Task: estimate the DD-RSH-CAM result for a F substitutional on S in DyPS4 (space group I41/acd, #142) (32g (0.09, 0.11, 0.0)) (remark: 4f levels left out).
Answer: transition level above valence band (+1/-1) 2.20 eV and transition level below conduction band (+1/-1) 1.51 eV